{"compound": "dipotassium monosulfide", "space_group": "Fm-3m", "method": "PBEsol", "unit-cell volume (12 atoms) [Å³]": 394.8}